First-principles data

| crystal | space group | case | method | remark | result |
|---|---|---|---|---|---|
| cubic Y2O3 | Ia-3 | Hf on Y's site next to N on O's site | r²SCAN | - | lowest energy found at a separation of 4.0 Å relative to the nearest-neighbor pair (charge state 0) 0.44 eV; lowest energy found at a separation of 4.22 Å relative to the nearest-neighbor pair (charge state 0) 0.47 eV; lowest energy found at a separation of 4.47 Å relative to the nearest-neighbor pair (charge state 0) 0.48 eV; lowest energy found at a separation of 4.49 Å relative to the nearest-neighbor pair (charge state 0) 0.47 eV; lowest energy found at a separation of 4.5 Å relative to the nearest-neighbor pair (charge state 0) 0.44 eV; lowest energy found at a separation of 4.51 Å relative to the nearest-neighbor pair (charge state 0) 0.45 eV |
| baddeleyite-type hafnium oxide | - | Al replacing Hf complexed with Sc replacing Hf | r²SCAN | - | lowest energy found at a separation of 4.54 Å relative to the nearest-neighbor pair (charge state -2) 0.03 eV |
| zincblende SiGe | - | As replacing Si complexed with Sn replacing Ge, chemically ordered alloy | r²SCAN | As_Si–Sn_Ge(+1) can rearrange into a lower defect | lowest energy found at a separation of 4.6 Å relative to the nearest-neighbor pair (charge state +1) 0.15 eV |
| beta-Si3N4 | P63/m | B on Si's site next to P on Si's site | r²SCAN | - | lowest energy found at a separation of 3.89 Å relative to the nearest-neighbor pair (charge state 0) 0.21 eV |
| zincblende indium phosphide | F-43m | Be replacing In complexed with Cd replacing In | r²SCAN | - | lowest energy found at a separation of 5.91 Å relative to the nearest-neighbor pair (charge state -2) -0.06 eV |
| wurtzite beryllium oxide | - | B replacing Be complexed with the Be vacancy | r²SCAN | - | lowest energy found at a separation of 3.8 Å relative to the nearest-neighbor pair (charge state -1) 0.52 eV |
| BN | F-43m | S on N's site next to a vacancy of B | r²SCAN | - | lowest energy found at a separation of 2.99 Å relative to the nearest-neighbor pair (charge state -2) 2.19 eV |
| MgO | Fm-3m | Li on Mg's site next to Ti on Mg's site | r²SCAN | - | lowest energy found at a separation of 4.21 Å relative to the nearest-neighbor pair (charge state +1) 0.10 eV |
| zincblende gallium arsenide | - | B replacing Ga complexed with Si replacing As | r²SCAN | B_Ga–Si_As(-1) can rearrange into a lower defect | lowest energy found at a separation of 4.7 Å relative to the nearest-neighbor pair (charge state -1) 0.28 eV |
| corundum (alumina) | - | Si replacing Al complexed with the O vacancy | r²SCAN | Si_Al–v_O can rearrange into a lower defect | lowest energy found at a separation of 3.22 Å relative to the nearest-neighbor pair (charge state +3) -0.05 eV; lowest energy found at a separation of 3.43 Å relative to the nearest-neighbor pair (charge state +3) -0.05 eV; lowest energy found at a separation of 3.56 Å relative to the nearest-neighbor pair (charge state +3) -0.09 eV; lowest energy found at a separation of 3.86 Å relative to the nearest-neighbor pair (charge state +3) 0.01 eV; lowest energy found at a separation of 4.16 Å relative to the nearest-neighbor pair (charge state +3) -0.02 eV; lowest energy found at a separation of 4.33 Å relative to the nearest-neighbor pair (charge state +3) -0.07 eV |
| zincblende gallium antimonide | F-43m | Be replacing Ga complexed with Zn replacing Ga | r²SCAN | - | lowest energy found at a separation of 6.13 Å relative to the nearest-neighbor pair (charge state -2) -0.07 eV |
| rutile GeO2 | P42/mnm | N on O's site next to a vacancy of O | r²SCAN | - | lowest energy found at a separation of 3.76 Å relative to the nearest-neighbor pair (charge state +1) 0.62 eV; lowest energy found at a separation of 3.82 Å relative to the nearest-neighbor pair (charge state +1) 0.50 eV; lowest energy found at a separation of 4.3 Å relative to the nearest-neighbor pair (charge state +1) 0.92 eV; lowest energy found at a separation of 4.41 Å relative to the nearest-neighbor pair (charge state +1) 0.87 eV |
| wurtzite gallium nitride | P63mc | Zn replacing Ga complexed with the N vacancy | r²SCAN | - | lowest energy found at a separation of 3.23 Å relative to the nearest-neighbor pair (charge state +2) 0.74 eV; lowest energy found at a separation of 3.73 Å relative to the nearest-neighbor pair (charge state +2) 0.90 eV; lowest energy found at a separation of 3.74 Å relative to the nearest-neighbor pair (charge state +2) 0.93 eV; lowest energy found at a separation of 4.54 Å relative to the nearest-neighbor pair (charge state +2) 0.90 eV |